With PBEsol, we obtain for SnGe3O8 in Immm a conventional cell volume of 243.0 Å³, a number of formula units Z of 2 and a volume per atom of 10.12 Å³.